First-principles data

[r2SCAN meta-GGA] Co₆Ga₅Nb (space group Cmmm): mean Bader basin volume (Nb) = 12.6 Å³, mean Bader basin volume (Co) = 12.3 Å³, mean Bader basin volume (Ga) = 12.0 Å³
[r2SCAN meta-GGA] InRu₄Sc₅ (space group P4/mmm): mean Bader basin volume (Sc) = 10.5 Å³, mean Bader basin volume (Ru) = 23.5 Å³, mean Bader basin volume (In) = 28.5 Å³